trigonal Mn2PtTe6 (P-31m, no. 162) by r2SCAN+rVV10 => μ_0M_s 0.32 T, spin polarization at the Fermi level 65 %
KCdSb (P4/nmm), K vacancy, in the growth that favours it most by r2SCAN+rVV10 with HSE06 band edges => E_form at the VBM (q = 0) 0.61 eV, E_form at the VBM (q = -1) 0.65 eV